GGA-PBE run on Cs2 I3 Tl1 [Cmc2₁] finished: magnetic moment = 0.00 μB/atom
r²SCAN run on Cr3 Rb2 Se4 [Cm] (remark: the magnetic order is undecided) finished: magnetic moment = 0.00 μB/atom
r²SCAN run on Co1 Ge2 Np1 [Cmcm] finished: magnetic moment = 0.00 μB/atom
r²SCAN run on Ti2AlSi3 [Amm2] finished: magnetic moment = 0.00 μB/atom